Simulation summary

compound	symmetry	functional	unit cell volume (36 atoms) [Å³]
BCo6PbSn	F-43m, #216	MACE-MPA-0 (machine-learned potential)	448.9